According to r2SCAN+rVV10, Pb<sub>2</sub>CdO<sub>2</sub>Cl<sub>2</sub> (C2/m, monoclinic) has an electron effective mass at 6° from the a axis of 0.38 m0, an effective electron mass in the b direction of 0.46 m0 and an electron effective mass m<sub>e</sub>* at 6° from the (001) normal of 1.2 m0.
According to r2SCAN+rVV10, Nb<sub>3</sub>I<sub>7</sub>Cl (P3m1, trigonal) has a m<sub>e</sub>* (∥ ab) of 4.0 m0.
According to r2SCAN+rVV10, Tl3CeBi3S8 (R-3m) has a m<sub>e</sub>* (∥ ab) of 20 m0 and an electron effective mass along [001] of 31 m0.
According to r2SCAN+rVV10, rhombohedral NaLi2AsBr6 (No. 146) has a m<sub>e</sub>* (∥ ab) of 5.5 m0 and an electron effective mass along [001] of 2.5 m0.
According to DFT (r2SCAN), KLiPbO<sub>3</sub> (P2<sub>1</sub>/m, monoclinic) has an effective electron mass in the b direction of 0.42 m0, an electron effective mass along a direction 9° from [101] of 0.43 m0 and an electron effective mass along a direction 9° from [10−1] of 0.69 m0.
According to r2SCAN+rVV10, CsLiSiP2 (C2/m) has an effective electron mass in the b direction of 0.12 m0, an electron effective mass m<sub>e</sub>* at 5° from the (001) normal of 3.1 m0 and an electron effective mass at 5° from the a axis of 7.8 m0.
At the r2SCAN+rVV10 level, C<sub>11</sub>H<sub>14</sub>N<sub>2</sub>O<sub>4</sub>S (P2<sub>1</sub>, monoclinic) shows an electron effective mass at 5° from the a axis of 3.0 m0, an effective electron mass in the b direction of 9.6 m0 and an electron effective mass m<sub>e</sub>* at 5° from the (001) normal of 16 m0.
According to r2SCAN+rVV10, CeInTe<sub>2</sub> (R-3m, rhombohedral) has a m<sub>e</sub>* (∥ ab) of 10 m0 and an electron effective mass along [001] of 29 m0.
At the r2SCAN+rVV10 level, Rb<sub>2</sub>Bi<sub>2</sub>PaS<sub>6</sub> (C2/m, monoclinic) shows an electron effective mass at 2° from the a axis of 0.72 m0, an effective electron mass in the b direction of 1.1 m0 and an electron effective mass m<sub>e</sub>* at 2° from the (001) normal of 29 m0.
At the DFT (r2SCAN) level, Sr<sub>2</sub>ScO<sub>3</sub>F (P4/nmm, tetragonal) shows a m<sub>e</sub>* (∥ ab) of 0.47 m0 and an electron effective mass along [001] of 0.60 m0.
According to DFT (r2SCAN), Li<sub>8</sub>PdO<sub>6</sub> (R-3, rhombohedral) has a m<sub>e</sub>* (∥ ab) of 4.2 m0 and an electron effective mass along [001] of 3.6 m0.
At the r2SCAN+rVV10 level, Cs<sub>4</sub>Os<sub>2</sub>OCl<sub>10</sub> (Pbca, orthorhombic) shows an effective electron mass in the b direction of 18 m0 and an electron effective mass along a of 21 m0.
According to DFT (r2SCAN), AcCu<sub>2</sub>GaS<sub>4</sub> (I222, orthorhombic) has an electron effective mass along [001] of 0.45 m0, an effective electron mass in the b direction of 0.47 m0 and an electron effective mass along a of 0.51 m0.
At the r2SCAN+U+rVV10 level, Fe<sub>2</sub>InCl<sub>8</sub> (Cm, monoclinic) shows an electron effective mass along [001] of 4.2 m0 and an effective electron mass in the b direction of 39 m0.
At the r2SCAN+U level, Y4CoCr3O12 (P-1) shows an electron effective mass along a direction 5° from [110] of 1.8 m0, an electron effective mass along a direction 2° from [1−10] of 3.6 m0 and an electron effective mass along [001] of 38 m0.
At the r2SCAN+rVV10 level, CCl3F (Pbca) shows an electron effective mass along a of 1.9 m0, an effective electron mass in the b direction of 3.2 m0 and an electron effective mass along [001] of 27 m0.
According to DFT (r2SCAN), FeGa2S4 (I-4) has a m<sub>e</sub>* (∥ ab) of 8.7 m0 and an electron effective mass along [001] of 2.7 m0.
At the DFT (r2SCAN) level, Ra<sub>2</sub>NpCmO<sub>6</sub> (C2/m, monoclinic) shows an electron effective mass along [001] of 3.8 m0 and an effective electron mass in the b direction of 4.1 m0.
At the r2SCAN+rVV10 level, ordered Cs<sub>0.5</sub>Rb<sub>0.5</sub>Se (P-62m, hexagonal) shows a m<sub>e</sub>* (∥ ab) of 1.8 m0 and an electron effective mass along [001] of 0.20 m0.
According to r2SCAN+rVV10, Cd<sub>2</sub>Sn<sub>2</sub>As<sub>3</sub>P (C2, monoclinic) has an electron eff. mass (5° off the (100) normal) of 0.024 m0, an electron m* at 5° relative to the c axis of 0.032 m0 and an effective electron mass in the b direction of 0.034 m0.
According to r2SCAN+U+rVV10, LiTl<sub>3</sub>Co<sub>2</sub>Cl<sub>8</sub> (P-3m1, trigonal) has a m<sub>e</sub>* (∥ ab) of 12 m0 and an electron effective mass along [001] of 1.5 m0.
According to r2SCAN+rVV10, Fe(C<sub>4</sub>H<sub>4</sub>N<sub>8</sub>)(SCN)<sub>2</sub>·2H<sub>2</sub>O (P-1, triclinic) has an electron effective mass along a direction 10° from [111] of 3.3 m0, an electron eff. mass (20° off the (100) normal) of 7.9 m0 and an electron effective mass along a direction 22° from [01−1] of 16 m0.
At the DFT (r2SCAN) level, PbLa3O6 (R-3) shows a m<sub>e</sub>* (∥ ab) of 2.0 m0 and an electron effective mass along [001] of 1.6 m0.
According to DFT (r2SCAN), Ga3Sn5F19 (I4cm) has a m<sub>e</sub>* (∥ ab) of 2.0 m0 and an electron effective mass along [001] of 1.4 m0.
According to DFT (r2SCAN), Li<sub>3</sub>PdNp<sub>2</sub>S<sub>6</sub> (C2/m, monoclinic) has an effective electron mass in the b direction of 5.6 m0, an electron effective mass m* parallel to the reciprocal axis a* of 8.3 m0 and an electron effective mass along [001] of 19 m0.
According to r2SCAN+U, Rb<sub>3</sub>Sr<sub>2</sub>UO<sub>6</sub> (C2/m, monoclinic) has an electron effective mass at 2° from the a axis of 1.8 m0, an effective electron mass in the b direction of 2.2 m0 and an electron effective mass m<sub>e</sub>* at 2° from the (001) normal of 4.1 m0.
At the DFT (r2SCAN) level, KLuBeS<sub>3</sub> (Cmcm, orthorhombic) shows an electron effective mass along a of 0.31 m0, an effective electron mass in the b direction of 1.0 m0 and an electron effective mass along [001] of 1.1 m0.
At the r2SCAN+rVV10 level, BaIn2P2 (P2/m) shows an effective electron mass in the b direction of 0.21 m0, an electron eff. mass (13° off the (100) normal) of 0.27 m0 and an electron m* at 13° relative to the c axis of 0.41 m0.
According to r2SCAN+U, Ba<sub>3</sub>CaMo<sub>2</sub>O<sub>9</sub> (C2, monoclinic) has an effective electron mass in the b direction of 0.75 m0 and an electron effective mass along a direction 18° from [101] of 5.4 m0.
At the r2SCAN+rVV10 level, K2CaZr(C2O4)4·8H2O (I-4) shows a m<sub>e</sub>* (∥ ab) of 13 m0 and an electron effective mass along [001] of 18 m0.
At the r2SCAN+rVV10 level, Na<sub>2</sub>PuBr<sub>2</sub>Cl<sub>4</sub> (C2/m, monoclinic) shows an electron effective mass m<sub>e</sub>* at 27° from the (001) normal of 14 m0 and an effective electron mass in the b direction of 37 m0.
At the r2SCAN+rVV10 level, C<sub>5</sub>H<sub>12</sub>MgN<sub>2</sub>O<sub>9</sub> (P-1, triclinic) shows an electron m* at 19° relative to the c axis of 6.2 m0 and an electron eff. mass (30° off the (100) normal) of 19 m0.